## La$_{2}$CaS$_{2}$F$_{4}$ (I4/mmm, #139), holes
HSE06 with spin–orbit coupling results
thermoelectric power at 300 K and a carrier density of 1e+18 cm⁻³: 509 μV/K
thermoelectric power at 300 K and a carrier density of 1e+19 cm⁻³: 312 μV/K
thermoelectric power at 300 K and a carrier density of 1e+20 cm⁻³: 136 μV/K
thermoelectric power at 300 K and a carrier density of 1e+21 cm⁻³: 40 μV/K

## monoclinic GaTe (C2/m)
r2SCANh results
remark: the highest of several in any direction
zone-centre longitudinal optic mode frequency: 278 cm-1

## Th$_{5}$Ge$_{4}$Se (Immm, #71), (001) face
r2SCAN+rVV10 results
electron work function: 2.7 eV

## PtTi$_{3}$N (I4/mcm, #140)
DFT-r2SCAN results
interband imaginary permittivity ε″ at 3 eV: 16
interband imaginary permittivity ε″ at 5 eV: 11

## Pm-3m PrCd(110) on I4/mmm K2MgH4(001)
r2SCAN+rVV10 with HSE06 band edges results
remark: this method failed a lab check: a barrier's change between two metals on one substrate; 4f levels left out
barrier height Φ$_{Bn}$: 1.59 eV
barrier height Φ$_{Bp}$: 3.02 eV

## GaGd$_{2}$Ge (Amm2, #38)
DFT-r2SCAN results
saturation magnetic polarisation J$_{s}$: 1.87 T
spin polarization at the Fermi level: 23 %

## ScSi$_{2}$ (I4$_{1}$/amd, #141)
DFT-r2SCAN results
λ$_{e}$-ph: 0.50
relative contribution of the three lowest phonon branches to λ: 16 %
SC transition temperature (Tc): 1.9 K
anisotropic superconducting transition temperature: 2.1 K
McMillan superconducting critical temperature: 2.2 K
Allen–Dynes T$_{c}$: 2.2 K

## SnTi$_{2}$S$_{5}$Te (P1, #1)
DFT (LDA) results
density of states within about 0.2 eV of the Fermi energy: 0.383 states/eV per atom